First-principles data

Q: What does HSE03 give for the Ti3CuZn2 (110) surface (P4/mmm) (5.9-Å-thick slab)?
A: The work function Φ is 3.82 eV.

Q: What does r²SCAN give for the Mg2PtH (312) surface (I4/mcm)?
A: The work function Φ is 3.69 eV.

Q: What does r²SCAN give for the TiTa3N4 (11-20) surface (P-6m2)?
A: The work function Φ is 4.50 eV.

Q: What does r²SCAN give for the (20-1) surface of TaW8Mo3 (C2/m) (ending in half a plane of W over W, W, W, Mo and W)?
A: The work function Φ is 4.15 eV.

Q: What does r²SCAN give for the Zr6ON2 (010) surface (Pnnm) (3 Zr termination above ON2)?
A: The work function Φ is 3.30 eV.

Task: estimate the HSE06 result for the ThAsS (101) surface (P4/nmm) (14.3-Å-thick slab) (remark: doubtful).
Answer: work function Φ 3.77 eV

Q: What does r²SCAN give for the VRu3 (0001) surface (P63/mmc)?
A: The work function Φ is 4.61 eV.

Task: estimate the r²SCAN result for a (100) slab of potassium hexaboride (KB6) (Pm-3m).
Answer: work function Φ 1.74 eV

Task: estimate the r²SCAN result for the LaAu3Si (001) surface (I4mm) (Au termination above La).
Answer: work function Φ 4.14 eV

Q: What does r2SCAN+rVV10 give for the Mn3Cr2Te8 (10-10) surface (P-3m1) (half a layer of Te termination above 2 Mn)?
A: The work function Φ is 5.18 eV.

Task: estimate the r²SCAN result for the orthorhombic UB2C (001) surface (8.1-Å-thick slab).
Answer: work function Φ 4.48 eV

Task: estimate the r²SCAN result for the Ta2S (101) surface (Pbcm) (S (out of TaS2) termination above Ta, Ta, half a layer of Ta2S2, Ta, TaS2, Ta, Ta, TaS (out of TaS2) and Ta).
Answer: work function Φ 4.26 eV